Calculated properties

At the HSE06 level, orthorhombic Cr₂O₅ [Pmmn, no. 59] shows a max. abs. magnetic moment per Cr atom (within atomic spheres) of 0.78 Bohr magnetons and a max. abs. magnetic moment per O atom (within atomic spheres) of 0.15 Bohr magnetons.

At the r2SCAN level, monoclinic CoSn₆Sb [C2/m, no. 12] shows a Sb 5s orbital occupancy per atom of 1.6, a DOS-weighted average of E − EF over occupied Sb 5s states of -9.50 eV, a Sb 5p orbital occupancy per atom of 3.4 and a DOS-weighted average of E − EF over occupied Sb 5p states of -3.21 eV.